DFT results

At the r2SCAN+rVV10 with HSE06 band edges level, interstitial platinum (Pt$_{i}$) in antifluorite potassium hexachloroplatinate(IV) (remark: further charges may be stable) shows a zero phonon line (electron capture at charge +2) of 1.53 eV, a relaxation energy (electron capture at charge +2) of 0.48 eV, a mean phonon energy (electron capture at charge +2) of 34 meV, a lower bound on the Huang Rhys factor (electron capture at charge +2) of 13.9, a classical barrier to nonradiative capture (electron capture at charge +2) of 0.58 eV and an emission peak if radiative (electron capture at charge +2) of 1.06 eV. At the r2SCAN+rVV10 level, UTl₂RbCl₈ in P2/m shows an electron mass (at 9° from c) of 10 m_e and an electron mass (at 9° from the normal to the bc plane) of 15 m_e.